Calculated properties

tetragonal SnNi<sub>8</sub> (space group I4/mmm), double counting: fixed, bands: pbesol, kelvin: 600
functional: PBEsol+DMFT at 600 K with a fixed double counting
relative DMFT spectral weight of the magnetic ions at the poorer gap edge (taken as 0 for no gap or a gap set by a wide band): 0.00 %

Cs2MnBr4 (space group Pnma)
functional: DFT-HSE06
calculated bandgap energy: 4.77 eV